Computed values

| compound | symmetry | functional | result |
|---|---|---|---|
| Rb₄Ac₃PuTe₈ | R3̄m | r2SCAN+rVV10 | formation energy per atom -1.68 eV per atom |
| Li₃RhO₄ | C2/m | r2SCAN | Néel temperature 45 K; mean-field transition temperature TMF 71 K; Weiss constant θ 8.9 K; energy width of the spin-wave spectrum 34 meV; highest magnon speed 6.0 km s⁻¹; min. magnon speed 1.1 km s⁻¹ |
| SrMg₄Ag | Pmma | r2SCAN | interband imaginary permittivity ε″ at 0.5 eV 87; interband imaginary permittivity ε″ at 0.75 eV 47; interband imaginary permittivity ε″ at 1 eV 27; interband imaginary permittivity ε″ at 1.25 eV 21; interband imaginary permittivity ε″ at 1.5 eV 21; interband imaginary permittivity ε″ at 2 eV 17 |
| hexagonal Si₃N₄ (0001)/trigonal CaI₂ (0001) junction | - | r2SCAN+rVV10 with HSE06 band edges | ΔEv (Si₃N₄ relative to CaI₂) 1.64 eV; ΔEc (Si₃N₄ relative to CaI₂) 3.15 eV |